Q: What does r²SCAN+rVV10 give for amorphous AlMgON (24 at.% Al, 21.3 at.% Mg, 49.8 at.% O and 4.9 at.% N) (remark: a learned potential made the glass; this method failed its lab check; its conductivities tend to be low)?
A: The κAF(100 K) is 0.611 W m⁻¹ K⁻¹, the κAF(150 K) is 0.945 W m⁻¹ K⁻¹, the κAF(200 K) is 1.19 W m⁻¹ K⁻¹, the κAF(250 K) is 1.35 W m⁻¹ K⁻¹, the κAF(400 K) is 1.62 W m⁻¹ K⁻¹ and the κAF(500 K) is 1.70 W m⁻¹ K⁻¹.

Task: estimate the r²SCAN+rVV10 result for amorphous Ge-Te-Ga-Se (30 at.% Te, 20 at.% Ga and 16 at.% Se, balance Ge) (remark: a learned potential made the glass; this method failed its lab check; its conductivities tend to be low).
Answer: κAF(100 K) 0.168 W m⁻¹ K⁻¹, κAF(150 K) 0.179 W m⁻¹ K⁻¹, κAF(200 K) 0.184 W m⁻¹ K⁻¹, κAF(250 K) 0.186 W m⁻¹ K⁻¹, κAF(400 K) 0.189 W m⁻¹ K⁻¹ and κAF(500 K) 0.189 W m⁻¹ K⁻¹